DFT results

Task: estimate the r2SCAN with spin–orbit coupling result for orthorhombic Ba2AgSi3 (Fddd, orthorhombic) (remark: The undoped crystal's own electrons and holes change the coefficient by 10 μV/K or more up to 10¹⁹ per cm³ at 300 K, up to 10²⁰ at 600 K and up to 10²¹ at 900 K, and the second set's often at heavier doping and lower temperature too. Those values, of which some even have their sign reversed, hang on the gap, and on giving electrons and holes the same relaxation time. r2SCAN usually makes a gap too narrow).
Answer: conductivity-to-relaxation-time ratio (undoped, a direction, 300 K) 0.46 ×10¹⁸ per Ω m s, conductivity-to-relaxation-time ratio (undoped, a direction, 600 K) 3.3 ×10¹⁸ per Ω m s, conductivity-to-relaxation-time ratio (undoped, a direction, 900 K) 7.8 ×10¹⁸ per Ω m s, intrinsic σ/τ along b at 300 K 0.63 ×10¹⁸ per Ω m s, intrinsic σ/τ along b at 600 K 4.6 ×10¹⁸ per Ω m s and intrinsic σ/τ along b at 900 K 11 ×10¹⁸ per Ω m s